La4Cd2Zn2SbP3O4 (space group Fmm2, #42) was studied in MACE-MPA-0 (machine-learned potential), where its unit-cell volume equals 1273 Å³, its number of formula units Z equals 4 and its volume per atom equals 19.90 Å³.